[PBE0] monoclinic ZrO2 (space group P21/c), Y on Zr's site next to a vacancy of O: complex binding energy for Y(Zr)′ + Vac(O)^{••} -> (Y(Zr)–Vac(O))^{•} (positive means attraction) = 0.64 eV, complex binding energy for Y(Zr)′ + Vac(O)^{•} -> (Y(Zr)–Vac(O))^{×} (positive means attraction) = 0.42 eV, complex binding energy for Y(Zr)′ + Vac(O)^{×} -> (Y(Zr)–Vac(O))′ (positive means attraction) = -0.03 eV
[HSE] monoclinic hafnium dioxide, (N(O)–Y(Hf)) defect complex (remark: the host may rearrange around N_O–Y_Hf(+5); N_O–Y_Hf(+5) may not be converged; N_O(+5) may not be converged): complex binding energy for N(O)^{•••••} + Y(Hf)^{×} -> (N(O)–Y(Hf))^{•••••} (positive means attraction) = 1.35 eV
[HSE] disilicon dinitride oxide (Si2N2O) (space group Cmc21), (B(Si)–B(Si)) defect complex (remark: the host may rearrange around B_Si–B_Si(+1)): complex binding energy for B(Si)^{×} + B(Si)^{•} -> (B(Si)–B(Si))^{•} (positive means attraction) = 2.06 eV
[HSE] diamond (carbon), (As(C)–O(C)) defect complex (remark: As_C–O_C(-1) is lower with its parts further apart): complex binding energy for As(C)^{×} + O(C)′ -> (As(C)–O(C))′ (positive means attraction) = 5.41 eV
[PBE0] α-quartz silicon(IV) oxide (space group P3221), (B(Si)–P(Si)) defect complex: complex binding energy for B(Si)^{×} + P(Si)^{•} -> (B(Si)–P(Si))^{•} (positive means attraction) = 0.18 eV, complex binding energy for B(Si)′ + P(Si)^{•} -> (B(Si)–P(Si))^{×} (positive means attraction) = 1.35 eV
[HSE] gallium monophosphide (GaP), (Te(P)–Vac(P)) defect complex (remark: Te_P–v_P can rearrange into a lower defect; v_P(-3) can rearrange into a lower defect; v_P can rearrange into a lower defect; a lower state of v_P(-3) may be missing): complex binding energy for n-type limit, EF = Ec (positive means attraction) = 0.51 eV
[HSE] α-aluminium oxide (space group R-3c), (Cl(O)–Ge(Al)) defect complex (remark: the host may rearrange around Cl_O(-1)): complex binding energy for Cl(O)′ + Ge(Al)′ -> (Cl(O)–Ge(Al))′′ (positive means attraction) = 2.21 eV
[HSE] 4H-SiC (space group P63mc), F on C's site next to P on C's site (remark: F_C–P_C(+4) may not be converged): complex binding energy for F(C)^{•••} + P(C)^{•} -> (F(C)–P(C))^{••••} (positive means attraction) = -1.16 eV
[r²SCAN] hexagonal germanium oxide, (Vac(O)–H(i)) defect complex: complex binding energy for Vac(O)^{×} + H(i)^{•} -> (Vac(O)–H(i))^{•} (positive means attraction) = 0.24 eV
[PBE0] HfZrO4 (space group Pc), W on Hf's site next to interstitial H, an ordered alloy (remark: some electrons of W_Hf–H_i(-5) may be the host's own; W_Hf–H_i(-5) may not be converged; the host may rearrange around W_Hf–H_i(-5); some electrons of W_Hf(-4) may be the host's own): complex binding energy for W(Hf)′′′′ + H(i)′ -> (W(Hf)–H(i))′′′′′ (positive means attraction) = 0.23 eV
[r²SCAN] CuAu-I ordered In0.5Ga0.5As (space group P-4m2), (Sn(In)–H(i)) defect complex, ordered alloy phase: complex binding energy for Sn(In)^{•} + H(i)^{•} -> (Sn(In)–H(i))^{••} (positive means attraction) = -0.27 eV
[HSE] zinc-blende SiGe (space group F-43m), P on Ge's site next to P on Si's site, an ordered alloy (remark: P_Ge–P_Si can rearrange into a lower defect; P_Si(+1) can rearrange into a lower defect): complex binding energy for EF = Ev + Eg/2 (positive means attraction) = -0.54 eV, complex binding energy for n-type limit, EF = Ec (positive means attraction) = 0.56 eV, complex binding energy for neutral pair from neutral constituents (positive means attraction) = 0.56 eV